First-principles data

Formula; Symmetry; Theory; Result
TlAg2RhCl8; P2/m; r2SCAN+rVV10; "centroid of the occupied Rh 4d PDOS (E_VBM = 0) -2.83 eV; 3p-projected electron count per Cl site in the occupied bands 5.4; centroid of the occupied Cl 3p PDOS (E_VBM = 0) -3.36 eV"
Rb2SrYbAs2; P-4m2; r2SCAN+rVV10; "centroid of the occupied As 4s PDOS (E_VBM = 0) -10.33 eV; 4p-projected electron count per As site in the occupied bands 4.5; centroid of the occupied As 4p PDOS (E_VBM = 0) -2.24 eV"
KAgSeCl6; P312; r2SCAN+rVV10; centroid of the occupied Cl 3p PDOS (E_VBM = 0) -2.46 eV
Cu2FeSiSe4; I-42m; r²SCAN; centroid of the occupied Se 4p PDOS (E_VBM = 0) -3.84 eV
Na2Ga2TeSe3; C2; r2SCAN+rVV10; "centroid of the occupied Te 5p PDOS (E_VBM = 0) -1.50 eV; 4p-projected electron count per Se site in the occupied bands 4.7; centroid of the occupied Se 4p PDOS (E_VBM = 0) -1.95 eV"
In4SnS4; Pa-3; r2SCAN+rVV10; "centroid of the occupied Sn 5p PDOS (E_VBM = 0) -1.42 eV; 3p-projected electron count per S site in the occupied bands 4.6; centroid of the occupied S 3p PDOS (E_VBM = 0) -2.34 eV"
La2CuGaSe5; Cmc21; r2SCAN+rVV10; "centroid of the occupied Ga 4s PDOS (E_VBM = 0) -7.35 eV; 4p-projected electron count per Ga site in the occupied bands 1.7; 4p-projected electron count per Se site in the occupied bands 4.6; centroid of the occupied Se 4p PDOS (E_VBM = 0) -2.64 eV"
Bi4MgTe7; P-3m1; r2SCAN+rVV10; centroid of the occupied Te 5p PDOS (E_VBM = 0) -2.33 eV
C7H8Cl2Pt; C2/c; r2SCAN+rVV10; centroid of the occupied Cl 3p PDOS (E_VBM = 0) -1.61 eV
K2La4Cu4S9; C2/m; r²SCAN; "centroid of the occupied Cu 3d PDOS (E_VBM = 0) -1.79 eV; 3p-projected electron count per S site in the occupied bands 4.9; centroid of the occupied S 3p PDOS (E_VBM = 0) -2.84 eV"
Bi4MnS7; C2/m; r²SCAN; centroid of the occupied S 3p PDOS (E_VBM = 0) -2.71 eV
Rb2NaInBi2; Ibam; r2SCAN+rVV10; "centroid of the occupied Bi 6s PDOS (E_VBM = 0) -10.10 eV; 6p-projected electron count per Bi site in the occupied bands 4.1; centroid of the occupied Bi 6p PDOS (E_VBM = 0) -1.28 eV"